wolframite-type scandium niobate, La on the Sc site (La_Sc), 1 out of 4
functional: PET-OMat-S (machine-learned potential)
substitution energy: 0.27 eV

ZnIn4Ga5 (P1), Li substituting for Ga (site 1 of 5), 1 in 15
functional: PET-MAD-S 1.6 (machine-learned potential)
remark: doubtful
substitution energy: -0.70 eV

monoclinic HfSn3S2Se6 (Pm), As on the S site (As_S) (next to 1 Hf and 2 Sn), 1 out of 4
functional: SevenNet-l3i5+D3(BJ) (machine-learned potential)
substitution energy: 1.56 eV

orthorhombic TaPd2 (Immm), Cd on the Ta site (Cd_Ta), 1 out of 9
functional: r2SCAN
substitution energy: 0.95 eV

cubic rhenium trioxide (Pm-3m), S on the O site (S_O), 1 out of 24
functional: HSE06
remark: doubtful
substitution energy: 4.08 eV

orthorhombic magnesium orthosilicate (Mg2SiO4) (Cmc2_1), Se on the Mg site (Se_Mg) (6-fold site), 1 out of 20
functional: r2SCAN
substitution energy: 8.69 eV

tetragonal Mg5PdIn (P4/mmm), Hg on the In site (Hg_In), 1 out of 4
functional: r2SCAN+SOC
remark: doubtful: it includes the strain energy of another functional's geometry
substitution energy: -0.22 eV

trigonal TiSnSe4 (P-3m1), Ta on the Ti site (Ta_Ti), 1 out of 6
functional: rVV10
substitution energy: 1.08 eV

monoclinic AlB3P3As (Pm), Si on the As site (Si_As), 1 out of 8
functional: SCAN+rVV10
remark: doubtful: it includes the strain energy of another functional's geometry
substitution energy: 0.81 eV

Co2AlSi2 (P-3m1), Zr substituting for Al, 1 in 9
functional: PBEsol
substitution energy: 0.96 eV

rhombohedral SrAu4CuGa2 (R-3m), Li on the Cu site (Li_Cu), 1 out of 4
functional: PET-OMAD-S (machine-learned potential)
substitution energy: -1.19 eV

orthorhombic GeSi11 (C222), Sn on the Ge site (Sn_Ge), 1 out of 4
functional: optB88-vdW
remark: doubtful: it includes the strain energy of another functional's geometry
substitution energy: 0.60 eV

NbSe2 (P63/mmc), In substituting for Nb (site 2 of 2), 1 in 12
functional: HSE06+D3(BJ)
remark: doubtful: it includes the strain energy of another functional's geometry
substitution energy: 3.50 eV

orthorhombic Zr3Ti5N8 (F222), C on the N site (C_N) (site 2 of 5), 1 out of 16
functional: PBEsol
substitution energy: 1.80 eV

monoclinic WMo9Ge6 (C2), Nb on the Mo site (Nb_Mo) (6-fold site), 1 out of 18
functional: r2SCAN
substitution energy: -0.44 eV

L10 MnPd (P4/mmm), Pb on the Mn site (Pb_Mn), 1 out of 16
functional: r2SCAN
substitution energy: 0.84 eV